First-principles data

Pd6PtAg (P4/mmm)
functional: r2SCAN
unscreened Drude ħω_p: 5.05 eV
smallest eigenvalue of the unscreened plasma frequency tensor: 4.40 eV
lowest plasmon frequency: 23.56 eV
plasmonic quality factor −ε_1/ε_2 at 633 nm: 0.81
solar absorptance α_s (opaque): 27 %
luminous transmittance of a 10 nm thick film: 23 %

Sc5Pd2Al4 (Pbam)
functional: r2SCAN
real part of the dielectric function at 633 nm: -0.73
imaginary part of the relative permittivity at 633 nm: 21

CuMnCrS4 (Imma), at 300 K
functional: r2SCAN
remark: metallic, and in good metals electrons carry most of the heat; the lattice part leaves out scattering by electrons, so may be too high
phonon thermal conductivity along the a axis: 14 W/(m K)
κ_L along b: 15 W/(m K)
phonon thermal conductivity parallel to c: 16 W/(m K)

LuAgTe2 (P-42_1m)
functional: r2SCAN+SOC
computed band-gap energy: 1.0 eV

Sr2BiRuO6 (P2_1/c)
functional: r2SCAN
total magnetic moment per atom: 0.0 μB/atom

Ba3InSn2O9 (P-3m1)
functional: r2SCAN
electronic DOS at the Fermi energy: 0.44 per eV per atom

Cs2Ni2PdS4 (Fmmm)
functional: r2SCAN+rVV10
electron band mass: 1.20 mₑ

V6PtAl5 (Immm)
functional: r2SCAN
remark: The state that began with all its spins parallel has lost its moments, and lies 135 meV per spin above this order in r2SCAN, which is far less than parallel spins do in the model. So its spins don't follow the model, and none of these values can be relied on
AFM–PM transition temperature T_N: 1570 K
mean-field transition temperature T_MF: 2110 K
Weiss temperature: -1660 K
magnon band width: 708 meV
spin-wave velocity along the fastest direction: 190 km s⁻¹
min. magnon speed: 150 km s⁻¹

bcc Sb
functional: r2SCAN+rVV10
B_0: 67 GPa
lab value: Sb (R-3m): bulk modulus = 38.3 GPa (298 K)

Sr3SnS4 (Pmm2)
functional: r2SCAN+rVV10
first-neighbor distance r(Sn–S): 2.72 angstrom
first-neighbor distance r(Sr–S): 2.97 angstrom

Ba(SCN)Cl (P2_1/m), 300 K
functional: r2SCAN
third-order force as a percentage of the second-order force for classical thermal displacements: 18

CdBe3Te4 (P-43m)
functional: r2SCAN
computed E_g^dir: 2.26 eV